First-principles data

DFT (r2SCAN) run on CuGa5S8 [C2] finished: 46 component of the elastic stiffness tensor in Voigt notation = 0.2 GPa